Computed values

1. NaCl-type LiI: PBEsol volume of the unit cell 205.6 Å³, number of formula units Z 4
2. Au1 Mg4 Tl1 in I422: PBEsol volume of the unit cell (Z = 2) 264.1 Å³
3. half-Heusler LiCdN in F-43m: PET-OMAD-S (machine-learned potential) volume of the unit cell 149.4 Å³, number of atoms in the cell 12
4. P1 S3 Te1 in P2₁/m: r²SCAN+rVV10 volume of the unit cell (10 atoms) 236.0 Å³
5. Ga4 Ge3 O14 Si1 in R-3m: SevenNet-0 (machine-learned potential) volume of the unit cell (hexagonal axes) 644.0 Å³, number of atoms in the cell 66
6. Co1 In1 Rh1 Zr5 in P4/mmm: r²SCAN volume of the unit cell 158.2 Å³, number of atoms in the cell 8, volume per atom 19.77 Å³
7. Ni2 O4 Si1 in Fd-3m: rev-vdW-DF2 volume of the unit cell 527.5 Å³, number of formula units Z 8
8. Co3 Ga1 Zn2 in P-3m1: PET-OMat-S (machine-learned potential) volume of the unit cell (Z = 1) 71.38 Å³
9. VMoN2 in P-3m1: revTPSS volume of the unit cell (Z = 1) 37.27 Å³
10. O8 Sc1 Ta2 Y1 in C2: MACE-MPA-0 (machine-learned potential) volume of the unit cell 288.0 Å³, number of formula units Z 2
11. As3 Ba3 La1 in R3c: r²SCAN+rVV10 volume of the unit cell (hexagonal axes) 1387 Å³, number of atoms in the cell 42
12. Pb3 Y1 in Pm-3m: PET-OMAD-S (machine-learned potential) volume of the unit cell (4 atoms) 111.2 Å³
13. Mo1 Nb1 Se8 W2 in P-6m2: r²SCAN+rVV10 volume of the unit cell 252.3 Å³, number of atoms in the cell 12
14. B2 Be1 N2 O1 in P3m1: r²SCAN volume of the unit cell (12 atoms) 74.04 Å³
15. S5 Se1 Sn6 in P-3m1: r²SCAN volume of the unit cell 298.8 Å³, number of atoms in the cell 12
16. Cd1 Mg1 Se2 in P4/mmm: HSE06 volume of the unit cell 87.48 Å³, number of formula units Z 1, volume per atom 21.87 Å³